Computed values

At the PBEsol+DMFT level, RuCoAl intermetallic (#63) shows a γel of 43.14 mJ/(mol K²). According to r²SCAN+rVV10, Tl3BiSe4 (thallium bismuth selenide) (#166) has an energy above the convex hull of 19 meV/atom, a crystal binding energy relative to isolated atoms of 2.97 eV atom⁻¹, a total density of states (TDOS) at EF of 0.03 per eV per atom, a bare electronic specific heat coefficient γ of 0.48 mJ/(mol K²), a mass density of 8.31 g cm⁻³ and a formation energy with SOC of -0.346 eV atom⁻¹. According to PBEsol+DMFT, Rh5Ni intermetallic (#123) has a γel of 26.736 mJ/(mol K²). At the r2SCAN level, UIrGa5 intermetallic (#123) shows an energy above the convex hull of 0.0 meV/atom, a crystal binding energy relative to isolated atoms of 4.36 eV atom⁻¹, a total density of states (TDOS) at EF of 0.18 per eV per atom, a bare electronic specific heat coefficient γ of 2.94 mJ/(mol K²), a mass density of 10.23 g cm⁻³ and a formation energy with SOC of -0.539 eV atom⁻¹. According to PET-OMAD-S (machine-learned potential), Ga3AlBSb5 (#44) has a min. optical phonon freq. at Γ (imag. as negative) of 43.96 cm-1, a coefficient of linear expansion at 300 K averaged over the three principal axes of 5.331 ×10⁻⁶ K⁻¹, a thermodynamic Grüneisen parameter γth at 300 K of 0.621, a heat capacity Cp at 300 K of 230.0 J/(mol K) and a S(298.15 K) of 353.0 J/(mol K). At the r2SCAN level, SrMnN2 (strontium manganese nitride) (#14) shows a 50 K vibrational entropy of 8.8 J/(mol K), a 100 K vibrational entropy of 28.0 J/(mol K), a 200 K vibrational entropy of 64.4 J/(mol K), a 298 K vibrational entropy of 93.2 J/(mol K), a 600 K vibrational entropy of 154.4 J/(mol K) and a 1000 K vibrational entropy of 203.6 J/(mol K). According to r2SCAN, ZrTa3C4 (zirconium tantalum carbide) (#139) has an energy above the convex hull of 17 meV/atom, a crystal binding energy relative to isolated atoms of 8.28 eV atom⁻¹, a total density of states (TDOS) at EF of 0.29 per eV per atom, a bare electronic specific heat coefficient γ of 5.52 mJ/(mol K²), a mass density of 12.3 g cm⁻³ and a formation energy with SOC of -0.769 eV atom⁻¹. According to r2SCAN, La4RuAg intermetallic (#15) has an energy above the convex hull of 80 meV/atom, a crystal binding energy relative to isolated atoms of 4.35 eV atom⁻¹, a total density of states (TDOS) at EF of 1.04 per eV per atom, a bare electronic specific heat coefficient γ of 14.76 mJ/(mol K²) and a mass density of 6.43 g cm⁻³. According to r2SCAN, ScHfPt4Al2 intermetallic (#187) has an energy above the convex hull of 10 meV/atom, a crystal binding energy relative to isolated atoms of 6.27 eV atom⁻¹, a total density of states (TDOS) at EF of 0.55 per eV per atom, a bare electronic specific heat coefficient γ of 10.32 mJ/(mol K²), a mass density of 12.95 g cm⁻³ and a formation energy with SOC of -1.223 eV atom⁻¹. According to r²SCAN, quasi-harmonic to first order, at constant pressure, with the electrons' part, if any, PdHf8Ge4Te8 (R-3m) has a Cp(300 K) from r2SCAN of 517 J/(mol K). At the r2SCAN level, Mg2MnTaN4 (magnesium manganese tantalum nitride) (#10) shows an energy above the convex hull of 64 meV/atom, a crystal binding energy relative to isolated atoms of 5.30 eV atom⁻¹, a total density of states (TDOS) at EF of 0.16 per eV per atom, a bare electronic specific heat coefficient γ of 3.12 mJ/(mol K²), a mass density of 6.97 g cm⁻³ and a formation energy with SOC of -1.074 eV atom⁻¹. At the r2SCAN level, Sr2PtP2 (strontium platinum phosphide) (#12) shows an energy above the convex hull of 48 meV/atom, a crystal binding energy relative to isolated atoms of 4.42 eV atom⁻¹, a total density of states (TDOS) at EF of 0.28 per eV per atom, a bare electronic specific heat coefficient γ of 3.30 mJ/(mol K²), a mass density of 6.03 g cm⁻³ and a formation energy with SOC of -1.198 eV atom⁻¹. According to r2SCAN, Ni3Ga7 with Co on 1 of 6 Ni sites and Sn on 7 of 14 Ga sites (remark: it fails the test of stability) has a reaction volume change ΔV/V0 (elements → compound) of -12.11 %, a ΔHf of -0.1459 eV/atom and an energy relative to the lowest-energy decomposition products of 0.1147 eV/atom. At the r2SCAN level, Ba4RhAg (C2/c) shows an energy above the convex hull of 49 meV/atom, a crystal binding energy relative to isolated atoms of 2.93 eV atom⁻¹, a total density of states (TDOS) at EF of 0.30 per eV per atom, a bare electronic specific heat coefficient γ of 4.26 mJ/(mol K²) and a mass density of 5.08 g cm⁻³. At the r2SCAN level, the Pd2Ga intermetallic shows a reaction volume change ΔV/V0 (elements → compound) of -10.68 %, a ΔHf of -189.42 kJ/mol, an energy relative to the lowest-energy decomposition products of -10.05 kJ/mol, an E-modulus of 134.700 GPa, a modulus of hydrostatic compression of 165.3 GPa and a shear modulus G of 49.4 GPa. At the r2SCAN level, AgAu4Zn3 intermetallic (#139) shows an energy above the convex hull of 16 meV/atom, a crystal binding energy relative to isolated atoms of 2.80 eV atom⁻¹, a total density of states (TDOS) at EF of 0.23 per eV per atom, a bare electronic specific heat coefficient γ of 4.24 mJ/(mol K²), a mass density of 14.07 g cm⁻³ and a formation energy with SOC of -0.187 eV atom⁻¹.